First-principles data

[r2SCAN meta-GGA] Mg2PdGa2 [C2/m, #12]: bulk elastic modulus = 73 GPa
[PET-MAD-S 1.6 (machine-learned potential)] BeCdZn2S4 [Cm, #8]: bulk elastic modulus = 74 GPa